Computed values

1. K2CuP in Cmcm, (100) surface: r2SCAN+rVV10 surface semi-local DFT ionization potential (IP) 1.56 eV, surface electron affinity E$_{ea}$ calculated with a semilocal XC functional 0.26 eV
2. Bi1 N2 O8 Tl1 in I2$_{1}$2$_{1}$2$_{1}$, (010) facet: r2SCAN+rVV10 surface semi-local DFT ionization potential (IP) 8.57 eV, surface electron affinity E$_{ea}$ calculated with a semilocal XC functional 6.65 eV